{"compound": "SrCa6", "space_group": "#148", "method": "r2SCAN", "conventional cell volume (hexagonal axes) [Å³]": 941.4, "number of atoms in the cell": 21}
{"compound": "Ca7Ni2Si", "space_group": "R-3m", "method": "r2SCAN", "conventional cell volume (hexagonal axes) [Å³]": 988.8, "number of formula units Z": 3}
{"compound": "ordered Hf0.5Ti0.5F3", "space_group": "#148", "method": "r²SCAN+rVV10", "conventional cell volume (hexagonal axes) [Å³]": 345.8, "number of atoms in the cell": 24}
{"compound": "TiWCoAl3", "space_group": "#38", "method": "SevenNet-0 (machine-learned potential)", "remark": "doubtful: it relaxed to a cell whose proportions differ from the given one's by over 8%", "conventional cell volume (Z = 2) [Å³]": 172.2, "volume per atom [Å³]": 14.35}
{"compound": "Pb2HfZrO6", "space_group": "P4/mmm", "method": "MACE-MPA-0 (machine-learned potential)", "conventional cell volume (10 atoms) [Å³]": 146.4}
{"compound": "EuB6", "space_group": "Pm-3m", "method": "PBEsol", "conventional cell volume (Z = 1) [Å³]": 70.22}
{"compound": "CoNiCu3Al5", "space_group": "P4mm", "method": "MACE-MPA-0 (machine-learned potential)", "conventional cell volume [Å³]": 125.1, "number of atoms in the cell": 10}
{"compound": "Nb4W", "space_group": "#87", "method": "GAM", "conventional cell volume [Å³]": 177.2, "number of atoms in the cell": 10}